cubic hafnium(IV) nitride (I-43d) / strained cells' stresses (r2SCAN) / longitudinal modulus used as AMSET input 372 GPa
CuLaTeSe (P21/c) / strained cells' stresses (r2SCAN+rVV10) / longitudinal modulus used as AMSET input 104 GPa
Ca2P2Se6 (P21/c), temperature: 600, carriers: electrons, doping: 19 / DFT (r2SCAN) / longitudinal modulus used as AMSET input 57 GPa
spinel cadmium indium selenide (Fd-3m), temperature: 600, bands: hse06, carriers: holes, doping: 19 / strained cells' stresses (r2SCAN+rVV10) / longitudinal modulus used as AMSET input 88 GPa
Sn2CdBeP4 (I-4) / strained cells' stresses (r2SCAN) / longitudinal modulus used as AMSET input 127 GPa
rock-salt strontium telluride / strained cells' stresses (r2SCAN+rVV10) / longitudinal modulus used as AMSET input 68 GPa
half-Heusler titanium nickel tin / strained cells' stresses (r2SCAN) / longitudinal modulus used as AMSET input 239 GPa
MgHg2S3 (Imm2) / strained cells' stresses (r2SCAN+rVV10) / longitudinal modulus used as AMSET input 82 GPa
MgAg2GeTe4 (I-42m), temperature: 600, bands: hse06, carriers: electrons, doping: 19 / strained cells' stresses (r2SCAN) / longitudinal modulus used as AMSET input 61 GPa